DFT results

compound, space group, system, theory, surface energy [J m-2]
Pt3B, Imm2, "(010) surface, a half-occupied layer of PtB termination above Pt", r²SCAN, 1.61